At the r2SCAN+U level, BaCr₂VO₆ [#12] shows a bulk modulus K of 118 GPa. According to DFT-r2SCAN, Sr₇PtSn₈O₂₄ [#99] has a bulk modulus K of 155 GPa. According to DFT-r2SCAN, CsMgNbO4 [F-43m] has a bulk modulus K of 65 GPa. According to DFT-r2SCAN, MnAl₃ [#2] has a bulk modulus K of 83 GPa.